Computed values

Q: What does DFT (LDA) give for SnCd2S3 (Immm, #71)?
A: The near-Fermi-level density of states (DOS, window half-width ≈ 0.2 eV) is 0.141 states/eV per atom.

Q: What does DFT-HSE06 give for Zn2Cu2CaBa (P-3m1, #164) (on the lattice of BaCaAg2Zn2)?
A: The near-Fermi-level density of states (DOS, window half-width ≈ 0.2 eV) is 0.535 states/eV per atom.